Calculated properties

With r2SCAN meta-GGA, we obtain for Zn3B7O13Cl in R3c a position of the strongest Raman peak of 171 cm^-1, an area percentage of the strongest Raman peak of 25, a Raman scattering efficiency of the most intense mode of 17 ×10⁻⁹ per cm per sr, a summed Raman efficiency ΣS_i (all peaks) of 68 ×10⁻⁹ per cm per sr and a directionally averaged high-frequency permittivity of 3.09.
With r2SCAN meta-GGA, we obtain for Ba2ZnGe2OS6 in P-421m a position of the strongest Raman peak of 382 cm^-1, an area percentage of the strongest Raman peak of 37, a Raman scattering efficiency of the most intense mode of 520 ×10⁻⁹ per cm per sr, a summed Raman efficiency ΣS_i (all peaks) of 1400 ×10⁻⁹ per cm per sr and a directionally averaged high-frequency permittivity of 4.42.
With r2SCAN meta-GGA, we obtain for CaLaGa<sub>3</sub>S<sub>7</sub> in P2<sub>1</sub> a position of the strongest Raman peak of 323 cm^-1, an area percentage of the strongest Raman peak of 16, a Raman scattering efficiency of the most intense mode of 290 ×10⁻⁹ per cm per sr, a summed Raman efficiency ΣS_i (all peaks) of 1800 ×10⁻⁹ per cm per sr and a directionally averaged high-frequency permittivity of 5.24.
With r2SCAN+rVV10 and r2SCAN, we obtain for MgGaAlSe<sub>4</sub> in I-4 a position of the strongest Raman peak of 132 cm^-1, an area percentage of the strongest Raman peak of 61, a Raman scattering efficiency of the most intense mode of 1500 ×10⁻⁹ per cm per sr, a summed Raman efficiency ΣS_i (all peaks) of 2400 ×10⁻⁹ per cm per sr and a directionally averaged high-frequency permittivity of 5.41.
Calculations on SrCuPS4 in I-4 with r2SCAN+rVV10 and r2SCAN yield a position of the strongest Raman peak of 411 cm^-1, an area percentage of the strongest Raman peak of 40, a Raman scattering efficiency of the most intense mode of 2700 ×10⁻⁹ per cm per sr, a summed Raman efficiency ΣS_i (all peaks) of 6600 ×10⁻⁹ per cm per sr and a directionally averaged high-frequency permittivity of 5.24.
With r2SCAN+rVV10 and r2SCAN, we obtain for gamma-zirconium phosphate (Zr(H<sub>2</sub>PO<sub>4</sub>)(PO<sub>4</sub>)·2H<sub>2</sub>O) a position of the strongest Raman peak of 3384 cm^-1, an area percentage of the strongest Raman peak of 10, a Raman scattering efficiency of the most intense mode of 32 ×10⁻⁹ per cm per sr, a summed Raman efficiency ΣS_i (all peaks) of 330 ×10⁻⁹ per cm per sr and a directionally averaged high-frequency permittivity of 2.50.
Calculations on perovskite lanthanum scandate with r2SCAN meta-GGA yield a position of the strongest Raman peak of 215 cm^-1, an area percentage of the strongest Raman peak of 13, a Raman scattering efficiency of the most intense mode of 67 ×10⁻⁹ per cm per sr, a summed Raman efficiency ΣS_i (all peaks) of 520 ×10⁻⁹ per cm per sr and a directionally averaged high-frequency permittivity of 4.63.
Calculations on Cd<sub>2</sub>ZnSe<sub>2</sub>S in Cmc2<sub>1</sub> with r2SCAN+rVV10 and r2SCAN yield a position of the strongest Raman peak of 144 cm^-1, an area percentage of the strongest Raman peak of 31, a Raman scattering efficiency of the most intense mode of 140 ×10⁻⁹ per cm per sr, a summed Raman efficiency ΣS_i (all peaks) of 450 ×10⁻⁹ per cm per sr and a directionally averaged high-frequency permittivity of 6.06.
With r2SCAN meta-GGA, we obtain for TaSeO<sub>5</sub> in P1 a position of the strongest Raman peak of 905 cm^-1, an area percentage of the strongest Raman peak of 14, a Raman scattering efficiency of the most intense mode of 110 ×10⁻⁹ per cm per sr, a summed Raman efficiency ΣS_i (all peaks) of 820 ×10⁻⁹ per cm per sr and a directionally averaged high-frequency permittivity of 3.53.
With r2SCAN+rVV10 and r2SCAN, we obtain for SnP<sub>2</sub>O<sub>6</sub>F<sub>2</sub> in P-3 a position of the strongest Raman peak of 345 cm^-1, an area percentage of the strongest Raman peak of 63, a Raman scattering efficiency of the most intense mode of 130 ×10⁻⁹ per cm per sr, a summed Raman efficiency ΣS_i (all peaks) of 200 ×10⁻⁹ per cm per sr and a directionally averaged high-frequency permittivity of 2.44.
With r2SCAN meta-GGA, we obtain for AgGaSeS in Cc a position of the strongest Raman peak of 210 cm^-1, an area percentage of the strongest Raman peak of 45, a Raman scattering efficiency of the most intense mode of 2900 ×10⁻⁹ per cm per sr, a summed Raman efficiency ΣS_i (all peaks) of 6400 ×10⁻⁹ per cm per sr and a directionally averaged high-frequency permittivity of 6.93.
With r2SCAN meta-GGA, we obtain for half-Heusler ZrRhSb a position of the strongest Raman peak of 207 cm^-1, an area percentage of the strongest Raman peak of 93, a Raman scattering efficiency of the most intense mode of 6200 ×10⁻⁹ per cm per sr, a summed Raman efficiency ΣS_i (all peaks) of 6600 ×10⁻⁹ per cm per sr and a directionally averaged high-frequency permittivity of 15.08.
With r2SCAN meta-GGA, we obtain for alpha-calcium fluoride a position of the strongest Raman peak of 328 cm^-1, an area percentage of the strongest Raman peak of 100, a Raman scattering efficiency of the most intense mode of 14 ×10⁻⁹ per cm per sr, a summed Raman efficiency ΣS_i (all peaks) of 14 ×10⁻⁹ per cm per sr and a directionally averaged high-frequency permittivity of 2.19. Experiment gives it an electronic permittivity of 2.06 (fluorite, above 10^12 Hz).
With r2SCAN meta-GGA, we obtain for Zr<sub>3</sub>O<sub>3</sub>N<sub>2</sub> in Cmc2<sub>1</sub> a position of the strongest Raman peak of 623 cm^-1, an area percentage of the strongest Raman peak of 18, a Raman scattering efficiency of the most intense mode of 370 ×10⁻⁹ per cm per sr, a summed Raman efficiency ΣS_i (all peaks) of 2000 ×10⁻⁹ per cm per sr and a directionally averaged high-frequency permittivity of 5.44.
Calculations on Y2CBr2 in R-3m with r2SCAN+rVV10 and r2SCAN yield a position of the strongest Raman peak of 277 cm^-1, an area percentage of the strongest Raman peak of 61, a Raman scattering efficiency of the most intense mode of 4700 ×10⁻⁹ per cm per sr, a summed Raman efficiency ΣS_i (all peaks) of 7800 ×10⁻⁹ per cm per sr and a directionally averaged high-frequency permittivity of 6.72.
Calculations on ZnInAlSe4 in I-4 with r2SCAN+rVV10 and r2SCAN yield a position of the strongest Raman peak of 138 cm^-1, an area percentage of the strongest Raman peak of 39, a Raman scattering efficiency of the most intense mode of 1800 ×10⁻⁹ per cm per sr, a summed Raman efficiency ΣS_i (all peaks) of 4700 ×10⁻⁹ per cm per sr and a directionally averaged high-frequency permittivity of 6.24.
With r2SCAN+rVV10 and r2SCAN, we obtain for GaAlSe<sub>3</sub> in Cc a position of the strongest Raman peak of 158 cm^-1, an area percentage of the strongest Raman peak of 34, a Raman scattering efficiency of the most intense mode of 2000 ×10⁻⁹ per cm per sr, a summed Raman efficiency ΣS_i (all peaks) of 5900 ×10⁻⁹ per cm per sr and a directionally averaged high-frequency permittivity of 6.29.
With r2SCAN meta-GGA, we obtain for Li<sub>2</sub>TaNbO<sub>6</sub> in P4mm a position of the strongest Raman peak of 187 cm^-1, an area percentage of the strongest Raman peak of 20, a Raman scattering efficiency of the most intense mode of 340 ×10⁻⁹ per cm per sr, a summed Raman efficiency ΣS_i (all peaks) of 1700 ×10⁻⁹ per cm per sr and a directionally averaged high-frequency permittivity of 4.18.
Calculations on hexagonal niobium diboride with r2SCAN meta-GGA yield a position of the strongest Raman peak of 801 cm^-1.
Calculations on SrCaSn<sub>2</sub>O<sub>6</sub> in Pmn2<sub>1</sub> with r2SCAN meta-GGA yield a position of the strongest Raman peak of 314 cm^-1, an area percentage of the strongest Raman peak of 35, a Raman scattering efficiency of the most intense mode of 56 ×10⁻⁹ per cm per sr, a summed Raman efficiency ΣS_i (all peaks) of 160 ×10⁻⁹ per cm per sr and a directionally averaged high-frequency permittivity of 3.97.
With r2SCAN meta-GGA, we obtain for Ag<sub>2</sub>SiS<sub>3</sub> in Cc a position of the strongest Raman peak of 351 cm^-1, an area percentage of the strongest Raman peak of 25, a Raman scattering efficiency of the most intense mode of 1100 ×10⁻⁹ per cm per sr, a summed Raman efficiency ΣS_i (all peaks) of 4400 ×10⁻⁹ per cm per sr and a directionally averaged high-frequency permittivity of 6.23.
Calculations on BiInTe in Pnma with r2SCAN+rVV10 and r2SCAN yield a position of the strongest Raman peak of 91 cm^-1, an area percentage of the strongest Raman peak of 51, a Raman scattering efficiency of the most intense mode of 95000 ×10⁻⁹ per cm per sr, a summed Raman efficiency ΣS_i (all peaks) of 190000 ×10⁻⁹ per cm per sr and a directionally averaged high-frequency permittivity of 14.46.
With r2SCAN meta-GGA, we obtain for Cu<sub>2</sub>ZnSiTe<sub>2</sub>S<sub>2</sub> in C2 a position of the strongest Raman peak of 247 cm^-1, an area percentage of the strongest Raman peak of 31, a Raman scattering efficiency of the most intense mode of 5100 ×10⁻⁹ per cm per sr, a summed Raman efficiency ΣS_i (all peaks) of 17000 ×10⁻⁹ per cm per sr and a directionally averaged high-frequency permittivity of 8.79.
Calculations on Pb<sub>2</sub>NbO<sub>2</sub>(SeO<sub>3</sub>)<sub>2</sub>Cl in P2<sub>1</sub> with r2SCAN meta-GGA yield a position of the strongest Raman peak of 723 cm^-1, an area percentage of the strongest Raman peak of 11, a Raman scattering efficiency of the most intense mode of 190 ×10⁻⁹ per cm per sr, a summed Raman efficiency ΣS_i (all peaks) of 1800 ×10⁻⁹ per cm per sr and a directionally averaged high-frequency permittivity of 4.23.
Calculations on Mo2SeS3 in P3m1 with r2SCAN+rVV10 and r2SCAN yield a position of the strongest Raman peak of 296 cm^-1, an area percentage of the strongest Raman peak of 34, a Raman scattering efficiency of the most intense mode of 1800 ×10⁻⁹ per cm per sr, a summed Raman efficiency ΣS_i (all peaks) of 5200 ×10⁻⁹ per cm per sr and a directionally averaged high-frequency permittivity of 12.11.
Calculations on CdBeSe<sub>2</sub> in Pmc2<sub>1</sub> with r2SCAN meta-GGA yield a position of the strongest Raman peak of 182 cm^-1, an area percentage of the strongest Raman peak of 28, a Raman scattering efficiency of the most intense mode of 430 ×10⁻⁹ per cm per sr, a summed Raman efficiency ΣS_i (all peaks) of 1500 ×10⁻⁹ per cm per sr and a directionally averaged high-frequency permittivity of 6.08.
Calculations on Na<sub>3</sub>BeAlSi<sub>2</sub>O<sub>8</sub> in P2<sub>1</sub>2<sub>1</sub>2 with r2SCAN meta-GGA yield a position of the strongest Raman peak of 955 cm^-1, an area percentage of the strongest Raman peak of 13, a Raman scattering efficiency of the most intense mode of 6.7 ×10⁻⁹ per cm per sr, a summed Raman efficiency ΣS_i (all peaks) of 50 ×10⁻⁹ per cm per sr and a directionally averaged high-frequency permittivity of 2.39.